Computed values

Calculations on Cu2 Hg1 Se1 Si1 Te3 (space group P1, No. 1) with PET-OMAD-S (machine-learned potential) yield a cell volume V of 421.2 Å³, a number of formula units Z of 2 and a volume per atom of 26.32 Å³.
Calculations on Ge1 Ru2 Si1 (space group P2₁, No. 4) with HISS yield a cell volume V of 105.9 Å³ and a number of atoms in the cell of 8.
With r²SCAN+rVV10, we obtain for RuNi3Si4 (space group R3) a cell volume V (hexagonal axes, Z = 3) of 274.9 Å³ and a volume per atom of 11.45 Å³.
Calculations on Sc2Ga3N5 (space group Imm2) with DFT (PBEsol) yield a cell volume V of 249.1 Å³ and a number of formula units Z of 2.
Calculations on C10 Si8 Sn1 Ta1 (space group Pm, No. 6) with GFN1-xTB (tight binding) yield a cell volume V (Z = 1) of 233.8 Å³ and a volume per atom of 11.69 Å³.
With MACE-MPA-0 (machine-learned potential), we obtain for Mg1 S5 Te1 Zn5 (space group P3m1, No. 156) a cell volume V of 264.7 Å³ and a number of atoms in the cell of 12.
Calculations on selenium (space group Pm-3m, No. 221) with DFT (PBEsol) yield a cell volume V (1 atom) of 21.62 Å³.
Calculations on In1 Nb1 O8 Te2 (space group Pca2₁, No. 29) with DFT (r2SCAN) yield a cell volume V (Z = 4) of 643.7 Å³.
Calculations on α′-NaV₂O₅ with r²SCAN0 yield a cell volume V (16 atoms) of 191.2 Å³.
With DFT (PBEsol), we obtain for Sc2O3 (space group R-3) a cell volume V (hexagonal axes, Z = 6) of 366.1 Å³ and a volume per atom of 12.20 Å³.
Calculations on Na1 P1 S3 (space group C2/m, No. 12) with PET-OMat-S (machine-learned potential) yield a cell volume V of 502.5 Å³ and a number of formula units Z of 4.
With DFT (r2SCAN), we obtain for Co1 Os1 Re3 (space group Pmma, No. 51) a cell volume V (Z = 8) of 548.0 Å³ and a volume per atom of 13.70 Å³.